DFT results

Crystal  Space group  Theory  Main component V_zz of the EFG tensor at Cu [×10²¹ V/m²]  Asymmetry parameter of the electric field gradient at Cu  Magnitude of C_Q(Cu) [MHz]  Highest NQR transition frequency for Cu [MHz]  Main component V_zz of the EFG tensor at Ge [×10²¹ V/m²]  Asymmetry parameter of the electric field gradient at Ge
orthorhombic Cu2Pt5Ge  Pbam, orthorhombic  r2SCAN  1.42  0.27  7.54  3.81  6.84  0.36